BaSrUCoO6 (F-43m) was studied in HSE (remark: another spin order may be lower), where its magnetic moment per formula unit equals 3.0 μB.
Within r²SCAN, SrAl2SiN4 (#7) is found to have a magnetic moment per formula unit of 0.00 μB.
CuCoV2O7 (#5) was studied in PBE+U, where its magnetic moment per formula unit equals 0.00 μB.
Within MVS, CoPd5 (#187) (remark: another spin order may be lower) is found to have a magnetic moment per formula unit of 3.86 μB.
Within N12, NaMoIn2F6 (#123) (remark: another spin order may be lower) is found to have a magnetic moment per formula unit of 3.0 μB.
Pb11Mg18O40 (#12) was studied in r²SCAN, where its magnetic moment per formula unit equals 0.00 μB.
ScZn3 (#194) was studied in r²SCAN, where its magnetic moment per formula unit equals 0.00 μB.
TiIrF5 (#12) was studied in r2SCAN+U+rVV10 (remark: the magnetic order is undecided), where its magnetic moment per formula unit equals 0.50 μB.
Within r2SCAN+rVV10, CdO (Fm-3m) is found to have a magnetic moment per formula unit of 0.00 μB.
AlFeCoNi (#139) was studied in GGA-PBEsol (remark: another spin order may be lower), where its magnetic moment per formula unit equals 4.15 μB.
Ni8Pt6Zn (#2) was studied in r²SCAN, where its magnetic moment per formula unit equals 8.12 μB.
Within r2SCAN+rVV10, Zn2Sn2As3P (C2) is found to have a magnetic moment per formula unit of 0.00 μB.
Within r2SCAN+rVV10, TlGeF3 (P1) is found to have a magnetic moment per formula unit of 0.00 μB.
ScNbMnFe (#215) was studied in r²SCAN (remark: another spin order may be lower), where its magnetic moment per formula unit equals 1.91 μB.
Pt2GaGe2 (#194) was studied in r²SCAN, where its magnetic moment per formula unit equals 0.00 μB.
CaV2O5 (#63) was studied in r2SCAN+U+rVV10, where its magnetic moment per formula unit equals 0.00 μB.
Ba4SnSbO (Cmcm) was studied in r2SCAN+rVV10, where its magnetic moment per formula unit equals 0.82 μB.
Gd4AsP2 (#15) was studied in r²SCAN, where its magnetic moment per formula unit equals 0.02 μB.
Within r²SCAN, LiC3 (#191) is found to have a magnetic moment per formula unit of 0.00 μB.
Within AM05, Fe3PtNi4 (R-3m) (remark: another spin order may be lower) is found to have a magnetic moment per formula unit of 10.65 μB.
Within r²SCAN, Ra2LaBiO6 (#148) is found to have a magnetic moment per formula unit of 0.00 μB.
Hf3WN6 (#163) was studied in r²SCAN, where its magnetic moment per formula unit equals 0.00 μB.
Within r²SCAN, LiTb3GeTe3 (#221) (remark: 4f moments left out) is found to have a magnetic moment per formula unit of 0.00 μB.
half-Heusler copper manganese antimonide was studied in optB86b-vdW (remark: not the ground state), where its magnetic moment per formula unit equals 4.25 μB.